{"formula": "chalcopyrite AgGaSe2", "xc": "DFT-r2SCAN", "unit-cell volume (16 atoms) [Å³]": 397.9}
{"formula": "BaIr2Zn", "sg": "No. 160", "xc": "DFT-r2SCAN", "unit-cell volume (hexagonal axes, 12 atoms) [Å³]": 283.0}
{"formula": "Ca3Co4O9", "sg": "No. 1", "xc": "r2SCAN+U", "unit-cell volume [Å³]": 632.2, "number of formula units Z": 3}
{"formula": "TiNi4Ge5", "sg": "No. 123", "xc": "PET-OMat-S (machine-learned potential)", "unit-cell volume [Å³]": 137.0, "number of atoms in the cell": 10}
{"formula": "SrCa2Ga4", "sg": "No. 71", "xc": "MS-PBEl", "unit-cell volume (Z = 2) [Å³]": 377.7}
{"formula": "CsPmMo2O8", "sg": "No. 164", "xc": "DFT-r2SCAN", "unit-cell volume (Z = 1) [Å³]": 266.0}
{"formula": "MgTaRuRh", "sg": "F-43m", "xc": "DFT-r2SCAN", "unit-cell volume (Z = 4) [Å³]": 241.0}
{"formula": "γ-Si3N4", "xc": "AM05", "unit-cell volume [Å³]": 463.6, "number of formula units Z": 8}